compound; space group; method; result
Ti3FeCo2; #164; r2SCAN; "ρ × λ (worst axis) 14.4 ×10⁻¹⁶ Ω m²; spin polarisation of the current 50 %"
Sc4CoNi2Pt; R-3m; r2SCAN; ρ × λ (worst axis) 44.3 ×10⁻¹⁶ Ω m²
La2Ag3; I4/mmm; r2SCAN; ρ × λ (worst axis) 22.2 ×10⁻¹⁶ Ω m²
SrLaPd2Ge4; Amm2; r2SCAN; ρ × λ (worst axis) 39.5 ×10⁻¹⁶ Ω m²
Mg6PdIn2; #189; r2SCAN; ρ × λ (worst axis) 15.1 ×10⁻¹⁶ Ω m²
MgGa; #12; r2SCAN; ρ × λ (worst axis) 11.9 ×10⁻¹⁶ Ω m²
Sr2CuZn2; #12; r2SCAN; ρ × λ (worst axis) 34.3 ×10⁻¹⁶ Ω m²
WPtCu; #129; r2SCAN; ρ × λ (worst axis) 26.5 ×10⁻¹⁶ Ω m²